Calculated properties

We ran DFT-r2SCAN on Pt alloyed with Cu (T = 550 K) and found that its free energy of segregation to grain boundaries is 0.085 eV, its segregation energy at the deepest site is -0.037 eV and its volume added per dissolved atom is -3.27 Å³.
When Ni alloyed with Mo (T = 600 K) is calculated with DFT-r2SCAN, the free energy of segregation to grain boundaries is -0.243 eV, the segregation energy at the deepest site is -0.337 eV and the volume added per dissolved atom is 5.11 Å³.